With r2SCAN+U, we obtain for K2CuCr2O8·2H2O in P-1 a mean Cu spin magnetic moment including the spin polarization it induces of 1 Bohr magnetons. Calculations on strontium indium nitride (Sr2In3N2) in I4/mmm with r2SCAN yield a ρ of 6.05 g/cm³, an energy relative to the most stable decomposition products of 103 meV per atom, a cohesive energy of 3.38 eV atom⁻¹ and a DOS(EF) of 0.33 per eV per atom. Calculations on Sr2PdZn3 intermetallic in Fmmm with r2SCAN yield an average volume per atom of 24.5 Å^3/atom. Calculations on Ca3Zn3Ga2 intermetallic in Cmcm with r2SCAN yield an optical dielectric constant (real part, 633 nm) of -8.2 and an imaginary relative permittivity (2nk) at 633 nm of 18.